Computed values

Formula	Space group	Method	Formation enthalpy [eV/atom]
Pt-Cu-Au compound Pt4Cu3Au12	P6_3/m, #176	DFT-r2SCAN	0.02
Mg-In compound Mg7In4	P-6m2, #187	DFT-r2SCAN	-0.12